half-Heusler ScNiSb in F-43m was studied in r2SCAN+rVV10, where its cell volume per atom equals 19 Å3/atom.
Cu₄ZrSe₄ in P2/m was studied in r²SCAN, where its cell volume per atom equals 19 Å3/atom.
Within PET-OMat-S (machine-learned potential), CaPdSn2 in Cmcm (at 6 GPa) is found to have a cell volume per atom of 22 Å3/atom.
Ta₂Ni₃ in P4/nmm (-0.5% biaxial strain in the (001) plane) was studied in r²SCAN, where its cell volume per atom equals 13 Å3/atom.
Within PET-MAD-S 1.6 (machine-learned potential), KSrI₃ in Cmcm (at 4 GPa) is found to have a cell volume per atom of 37 Å3/atom.
Within r2SCAN+rVV10, KAgPuS₃ in P2₁/m is found to have a cell volume per atom of 25 Å3/atom.
CsNaZrS₃ in Cmcm was studied in r2SCAN+rVV10, where its cell volume per atom equals 28 Å3/atom.
Ag2HgCl3I in P1 was studied in DFT-LDA, where its cell volume per atom equals 28 Å3/atom.